First-principles data

## Nb5PtTa2 (I4/mmm, no. 139)
DFT-r2SCAN results
elastic constant (C11): 297 GPa
elastic constant (C12): 163 GPa
elastic constant (C13): 153 GPa
elastic constant (C33): 292 GPa
elastic constant (C44): 75.4 GPa
elastic constant (C66): 82.2 GPa

## BaSb3 (C2/m, no. 12)
r2SCAN+rVV10 results
elastic constant (C46): -1.2 GPa

## CaMg2Ni (Cmcm, no. 63)
DFT-r2SCAN results
elastic constant (C44): 22.5 GPa
elastic constant (C55): 28.9 GPa
elastic constant (C66): 28.9 GPa

## La2Rh4SbSn3 (P-4m2, no. 115)
DFT-r2SCAN results
elastic constant (C11): 167 GPa
elastic constant (C12): 80.5 GPa
elastic constant (C13): 108 GPa
elastic constant (C33): 157 GPa
elastic constant (C44): 37.0 GPa
elastic constant (C66): 29.0 GPa

## Cu6SnSi (Pmm2)
DFT-r2SCAN results
elastic constant (C44): 54.4 GPa
elastic constant (C55): 57.9 GPa
elastic constant (C66): 69.1 GPa

## C18H12Br2 (P21/c, no. 14)
r2SCAN+rVV10 results
elastic constant (C46): 6.4 GPa

## Nb2S6Ti (C2/m, no. 12)
r2SCAN+rVV10 results
elastic constant (C46): 24.2 GPa

## GaNTiV (P-3m1, no. 164)
DFT-r2SCAN results
elastic constant (C11): 323 GPa
elastic constant (C12): 81.2 GPa
elastic constant (C13): 129 GPa
elastic constant (C33): 322 GPa
elastic constant (C44): 144 GPa
elastic constant (C14): -4.1 GPa

## GeAs2 (Pbam)
r2SCAN+rVV10 results
elastic constant (C11): 28.1 GPa
elastic constant (C12): 14.3 GPa
elastic constant (C13): 19.7 GPa
elastic constant (C22): 34.9 GPa
elastic constant (C23): 16.9 GPa
elastic constant (C33): 127 GPa

## Ga8MgZn5 (I-4, no. 82)
DFT-r2SCAN results
elastic constant (C16): -12.7 GPa

## Cu3S3Y (P-31m, no. 162)
DFT-r2SCAN results
elastic constant (C11): 151 GPa
elastic constant (C12): 59.4 GPa
elastic constant (C13): 51.1 GPa
elastic constant (C33): 155 GPa
elastic constant (C44): 29.4 GPa
elastic constant (C15): -9.2 GPa

## MgTi2MnIr2Al2 (P-4m2)
DFT-r2SCAN results
elastic constant (C11): 301 GPa
elastic constant (C12): 48.2 GPa
elastic constant (C13): 137 GPa
elastic constant (C33): 215 GPa
elastic constant (C44): 123 GPa
elastic constant (C66): 29.1 GPa